Calculations on Zr on Y's site in γ-Y2Si2O7 in P21/c with r2SCAN with HSE06 band edges yield an emission FWHM at 300 K for hole capture in charge state 0 of 0.72 eV.

Calculations on RhV2S4 in C2/m with r2SCAN yield a shortest V–S distance of 2.35 angstrom and a shortest Rh–S distance of 2.40 angstrom.

With r2SCAN, we obtain for Hf₅O₃Zr in #146 an atomic volume of 15 A^3/atom.

With r2SCAN+rVV10, we obtain for Cs₄S₄V in #137 an E_hull of 0.0 meV atom⁻¹, an E_coh per atom of 3.65 eV/atom and a crystallographic density D_x of 3.66 g/cc.

With HSE06, we obtain for the (101̄) facet of Ba₄Cu₂O₇ in #14 (Ba termination above O, O and CuO, from the bulk band edges) an E_vac − E_VBM of 4.2 eV.

With r2SCAN+rVV10, we obtain for C₁₆H₂₈MnN₁₀O₁₀ in #2 a calculated smallest valence-to-conduction band separation at the same k-point of 2.43 eV.

With r2SCAN+rVV10 shifted to the HSE06 gap, we obtain for C10H7N3S2 in P21/m an optical absorption edge at 1 μm⁻¹ (direct transitions only) of 3.76 eV, a calculated absorption onset energy minus bandgap of 0.48 eV, an optical absorption edge at 10 μm⁻¹ (direct transitions only) of 4.42 eV, a direct optical absorption coefficient α at λ = 589 nm of 0.00 per μm and a maximum theoretical PV efficiency for a 0.5-micrometer-thick absorber (direct absorption only) of 0.8 %.

With r2SCAN, we obtain for Ca5YMg4 in Pmmm a shortest Ca–Mg distance of 3.41 angstrom and a nearest-neighbour spacing d(Y–Y) of 3.64 angstrom.

With r2SCAN+rVV10 with HSE06 band edges, we obtain for nitrogen replacing tellurium (N_Te) in KNaTe in #62 (in the growth environment that most promotes this defect) a defect formation energy at the valence band maximum (q = +3) of 2.42 eV, a defect formation energy at the valence band maximum (q = +2) of 1.42 eV, a defect formation energy at the valence band maximum (q = 0) of 2.84 eV and a defect formation energy at the valence band maximum (q = -1) of 5.00 eV.

Calculations on GaKO₈Se₂ in #12 with r2SCAN shifted to the HSE06 gap yield an optical absorption edge at 1 μm⁻¹ (direct transitions only) of 5.54 eV, a calculated absorption onset energy minus bandgap of 0.50 eV, an optical absorption edge at 10 μm⁻¹ (direct transitions only) of 6.43 eV, a direct optical absorption coefficient α at λ = 589 nm of 0.00 per μm and a maximum theoretical PV efficiency for a 0.5-micrometer-thick absorber (direct absorption only) of 0.0 %.

With r2SCAN, we obtain for Ca₆MgSr₃ in #11 a shortest Ca–Mg distance of 3.42 angstrom, a nearest-neighbour spacing d(Ca–Ca) of 3.70 angstrom and a shortest Sr–Ca distance of 3.91 angstrom.

With r2SCAN, we obtain for BaCuF₈Na₂ in #2 an E_hull of 17 meV atom⁻¹, an E_coh per atom of 3.90 eV/atom and a crystallographic density D_x of 4.26 g/cc.